When B2 AlNi is calculated with r²SCAN, the unit-cell volume is 23.54 Å³ and the number of formula units Z is 1.

When monoclinic Sn4CuCo2 (space group C2/m) is calculated with PET-OMat-S (machine-learned potential), the unit-cell volume is 292.9 Å³ and the number of atoms in the cell is 14.

When orthorhombic PbCs2Te2 (space group Ibam) is calculated with r²SCAN, the volume of the unit cell (20 atoms) is 1033 Å³.

We ran r²SCAN on tetragonal NbMnO4 (space group I41md) and found that its unit cell volume is 267.1 Å³, its number of atoms in the cell is 24 and its volume per atom is 11.13 Å³.

When rhombohedral Zr4HfS10 (space group R-3m) is calculated with GGA-PBE, the cell volume V (hexagonal axes) is 917.6 Å³, the number of formula units Z is 3 and the volume per atom is 20.39 Å³.

When ZrMoSi (space group I4/mmm) is calculated with r2SCAN+rVV10, the conventional cell volume is 204.6 Å³ and the number of atoms in the cell is 12.

We ran LDA on 1T-TaSe2 and found that its cell volume V is 61.13 Å³ and its number of formula units Z is 1.

When orthorhombic Zr3HfO8 (space group Pmmm) is calculated with MACE-MPA-0+D3(BJ) (machine-learned potential), the unit cell volume is 156.0 Å³ and the number of atoms in the cell is 12.

We ran PBE0 on hexagonal HoK3Si2O7 (space group P63/mcm) and found that its cell volume is 1202 Å³ and its number of formula units Z is 6.

We ran r²SCAN on hexagonal ReMo2C3 (space group P-62m) and found that its cell volume V is 61.14 Å³ and its number of atoms in the cell is 6.

When spinel WNa2O4 is calculated with GGA-PBE, the cell volume V is 786.7 Å³, the number of formula units Z is 8 and the volume per atom is 14.05 Å³.

We ran r²SCAN on YCu3O3 (space group R-3c) and found that its volume of the conventional unit cell (hexagonal axes) is 476.7 Å³, its number of atoms in the cell is 42 and its volume per atom is 11.35 Å³.

We ran GGA-PBE on rhombohedral InNaSe2 (space group R-3m) and found that its unit cell volume (hexagonal axes) is 299.1 Å³, its number of atoms in the cell is 12 and its volume per atom is 24.92 Å³.

When Fe3Ir (space group Fm-3m) is calculated with r²SCAN, the conventional cell volume is 203.0 Å³ and the number of formula units Z is 4.

We ran r²SCAN on rhombohedral Pt3Ni4 (space group R3) and found that its conventional cell volume (hexagonal axes) is 270.1 Å³ and its number of atoms in the cell is 21.

When hexagonal WGe2 (space group P6222) is calculated with GGA-PBEsol, the cell volume V (9 atoms) is 134.6 Å³ and the volume per atom is 14.95 Å³.

We ran GGA-PBE on orthorhombic Al8P7As (space group Pmm2) and found that its unit cell volume is 338.8 Å³ and its number of formula units Z is 1.

We ran r²SCAN on Cu2C (space group Fm-3m) and found that its cell volume is 120.2 Å³, its number of formula units Z is 4 and its volume per atom is 10.02 Å³.

When trigonal Nb2TaZrN4 (space group P3m1) is calculated with GGA-PBEsol, the unit cell volume (Z = 1) is 85.78 Å³ and the volume per atom is 10.72 Å³.

When monoclinic Sb4S5Te (space group C2/m) is calculated with r²SCAN, the volume of the unit cell is 694.9 Å³ and the number of atoms in the cell is 20.

We ran PET-OMAD-S (machine-learned potential) on Cs2PbF6 (space group Fm-3m) and found that its volume of the conventional unit cell is 789.3 Å³ and its number of formula units Z is 4.

When Hf5Sb4 (space group P63/mcm) is calculated with r2SCAN+SOC, the volume of the conventional unit cell (18 atoms) is 388.6 Å³ and the volume per atom is 21.59 Å³.

We ran r²SCAN on Si2O(O2)3 (space group R-3m) and found that its conventional cell volume (hexagonal axes, 27 atoms) is 467.6 Å³.

When monoclinic V5CaO7 (space group P21/m) is calculated with r2SCAN+U, the conventional cell volume is 270.4 Å³ and the number of formula units Z is 2.

We ran r2SCAN+D4 on C7H7NO3S (space group P-1) and found that its volume of the unit cell (38 atoms) is 373.5 Å³.

When CrMoSe2S2 (space group Pmc21) is calculated with r2SCAN+rVV10, the unit cell volume (12 atoms) is 227.0 Å³.

We ran r2SCAN+rVV10 on cubic CaCs2GeCl6 (space group Fm-3m) and found that its cell volume V is 1204 Å³, its number of formula units Z is 4 and its volume per atom is 30.09 Å³.

When monoclinic AlCdCuSe3 (space group Cm) is calculated with PET-MAD-S 1.6 (machine-learned potential), the volume of the unit cell (12 atoms) is 285.7 Å³.

We ran PET-OMAD-S+D3(BJ) (machine-learned potential) on BeCd3TeS3 (space group Amm2) and found that its unit cell volume (Z = 2) is 370.1 Å³.

We ran GGA-PBEsol on hexagonal CaBa3 (space group P-6m2) and found that its unit-cell volume is 213.1 Å³ and its number of formula units Z is 1.

We ran MACE-MPA-0 (machine-learned potential) on monoclinic BeNa2SiO4 (space group Pc) and found that its cell volume is 177.9 Å³ and its number of formula units Z is 2.

When cubic Ga8PtO8 (space group Fm-3m) is calculated with r²SCAN, the cell volume V is 831.6 Å³ and the number of formula units Z is 4.